DFT results

| Formula | Space group | Theory | Crystallographic density D_x [g/cm3] | Decomposition energy (negative if stable) [meV atom⁻¹] | E_coh [eV atom⁻¹] | Electronic density of states at the Fermi level N(E_F) [per eV per atom] |
|---|---|---|---|---|---|---|
| PtAlSi (platinum aluminum silicide) | F-43m | r2SCAN | 8.52 | -30 | 5.44 | 0.30 |